Compound; Symmetry; System; Theory; Remark; Result
tetragonal BaIr2Sn2; I4/mmm, no. 139; -; r²SCAN; -; "E_hull 27 meV atom⁻¹; energy of cohesion 5.03 eV per atom; electronic density of states at the Fermi level N(EF) 0.27 per eV per atom; unrenormalised electronic heat capacity coefficient 3.15 mJ/(mol K²); D_calc 10.48 g/cm^3; energy of formation including the spin-orbit interaction -0.452 eV per atom"
tetragonal Ir3RuSc6Tl2; I4mm, no. 107; -; PBEsol+DMFT; -; electronic specific heat coefficient 9.54 mJ/(mol K²)
rhombohedral Ca2O16Zr7; R-3, no. 148; -; r²SCAN; -; "CV at 50 K 52 J/(mol K); CV at 100 K 185 J/(mol K); CV at 200 K 380 J/(mol K); CV at 298 K 480 J/(mol K); CV at 600 K 580 J/(mol K); CV at 1000 K 608 J/(mol K)"
monoclinic CoNi5; C2/m, no. 12; (001) biaxial strain, ε = -2%; PBEsol+DMFT; -; electronic specific heat coefficient 127.80 mJ/(mol K²)
tetragonal MoNO2Sr; P4/mmm, no. 123; -; r²SCAN; -; "E_hull 83 meV atom⁻¹; energy of cohesion 5.63 eV per atom; electronic density of states at the Fermi level N(EF) 0.22 per eV per atom; unrenormalised electronic heat capacity coefficient 2.55 mJ/(mol K²); D_calc 6.12 g/cm^3"
monoclinic Fe3Si4; C2/m, no. 12; (001) surface, film 8.9 angstroms in thickness; PBEsol+DMFT; -; electronic specific heat coefficient 44.835 mJ/(mol K²)
Ba3Ta2O7; I4/mmm; -; r²SCAN; -; "E_hull 44 meV atom⁻¹; energy of cohesion 6.58 eV per atom; electronic density of states at the Fermi level N(EF) 0.23 per eV per atom; unrenormalised electronic heat capacity coefficient 6.5 mJ/(mol K²); D_calc 8.15 g/cm^3; energy of formation including the spin-orbit interaction -3.090 eV per atom"
CdTl2GePo4; I-42m; -; r²SCAN+rVV10; -; "E_hull 0.0 meV atom⁻¹; energy of cohesion 2.68 eV per atom; electronic density of states at the Fermi level N(EF) 0.011 per eV per atom; unrenormalised electronic heat capacity coefficient 0.24 mJ/(mol K²); D_calc 8.92 g/cm^3; energy of formation including the spin-orbit interaction -0.117 eV per atom"
In4BiP3; P-43m; -; GGA-PBEsol; -; "αV/3 (300 K) 4.912 ppm/K; average Grüneisen parameter at 300 K 0.598; isobaric heat capacity at 300 K 186.56 J/(mol K); standard entropy at 298.15 K 298.00 J/(mol K)"
rhombohedral O12Pu6U; R-3, no. 148; -; r²SCAN+U; -; "E_hull 0.0 meV atom⁻¹; electronic density of states at the Fermi level N(EF) 0.64 per eV per atom; unrenormalised electronic heat capacity coefficient 28.5 mJ/(mol K²); D_calc 10.77 g/cm^3; N(EF) with SOC 0.74 per eV per atom"
tetragonal AgCaFeSi2; I-4m2, no. 119; -; PBEsol+DMFT; not the ground state; electronic specific heat coefficient 25.080 mJ/(mol K²)
amorphous SiO2–K2O–MgO (82.8 mol% SiO2, 7.5 mol% K2O, 9.7 mol% MgO); -; -; r²SCAN+rVV10; "a learned potential made the glass; the cells have voids"; "vibrational entropy at 300 K 1.91 k_B per atom; phonon zero-point energy 97.1 meV atom⁻¹"
cubic CaRh2Sn; Fm-3m, no. 225; -; r²SCAN; -; "E_hull 30 meV atom⁻¹; energy of cohesion 4.63 eV per atom; electronic density of states at the Fermi level N(EF) 0.30 per eV per atom; unrenormalised electronic heat capacity coefficient 2.80 mJ/(mol K²); D_calc 8.67 g/cm^3; energy of formation including the spin-orbit interaction -0.573 eV per atom"
monoclinic CaGe2Pd3; C2/m, no. 12; -; r²SCAN; -; "E_hull 8 meV atom⁻¹; energy of cohesion 4.40 eV per atom; electronic density of states at the Fermi level N(EF) 0.42 per eV per atom; unrenormalised electronic heat capacity coefficient 5.88 mJ/(mol K²); D_calc 7.87 g/cm^3"
rhombohedral Al2C3V5; R-3m, no. 166; -; r²SCAN; -; "CV at 50 K 9 J/(mol K); CV at 100 K 59 J/(mol K); CV at 200 K 141 J/(mol K); CV at 298 K 183 J/(mol K); CV at 600 K 229 J/(mol K); CV at 1000 K 241 J/(mol K)"
tetragonal Al4Ni15Zn; P4/mmm, no. 123; -; r²SCAN; -; "E_hull 5 meV atom⁻¹; energy of cohesion 4.64 eV per atom; electronic density of states at the Fermi level N(EF) 0.52 per eV per atom; unrenormalised electronic heat capacity coefficient 24.6 mJ/(mol K²); D_calc 7.97 g/cm^3"
monoclinic Ca3Ge2Pd4; C2/m, no. 12; -; r²SCAN; -; "E_hull 70 meV atom⁻¹; energy of cohesion 4.13 eV per atom; electronic density of states at the Fermi level N(EF) 0.37 per eV per atom; unrenormalised electronic heat capacity coefficient 7.83 mJ/(mol K²); D_calc 6.13 g/cm^3"
cubic AlCoIrZr; F-43m, no. 216; -; PBEsol+DMFT; -; electronic specific heat coefficient 21.804 mJ/(mol K²)
pyroxene-type BiGaO3; -; -; a learned potential, harmonic, at constant volume, without any electrons' part, on a structure that the potential relaxed and DFT didn't; -; constant-volume heat capacity CV at 298 K (MLIP, harmonic approximation) 98.5 J/(mol K)
cubic RhSbV; F-43m, no. 216; pressure: 2.5 GPa; PBEsol+DMFT; -; electronic specific heat coefficient 26.943 mJ/(mol K²)
orthorhombic Al2Co2La5; Pbam, no. 55; -; r²SCAN; -; "E_hull 46 meV atom⁻¹; energy of cohesion 4.24 eV per atom; electronic density of states at the Fermi level N(EF) 0.63 per eV per atom; unrenormalised electronic heat capacity coefficient 13.32 mJ/(mol K²); D_calc 6.26 g/cm^3"
orthorhombic CoGeHf; Pnma, no. 62; -; r²SCAN; -; "E_hull 0.0 meV atom⁻¹; energy of cohesion 5.62 eV per atom; electronic density of states at the Fermi level N(EF) 0.41 per eV per atom; unrenormalised electronic heat capacity coefficient 2.88 mJ/(mol K²); D_calc 11.35 g/cm^3; energy of formation including the spin-orbit interaction -0.631 eV per atom"
trigonal CuLaMgP2; P3m1, no. 156; -; r²SCAN; -; "vib. entropy (50 K) 15.5 J/(mol K); vib. entropy (100 K) 50.5 J/(mol K); vib. entropy (200 K) 112.0 J/(mol K); vib. entropy (298 K) 155.5 J/(mol K); vib. entropy (600 K) 238.5 J/(mol K); vib. entropy (1000 K) 301.5 J/(mol K)"
cubic AgIn2; Fm-3m, no. 225; -; PET-OMAD-S (machine-learned potential); -; "αV/3 (300 K) 25.02 ppm/K; average Grüneisen parameter at 300 K 2.453; isobaric heat capacity at 300 K 77.46 J/(mol K); standard entropy at 298.15 K 143.16 J/(mol K)"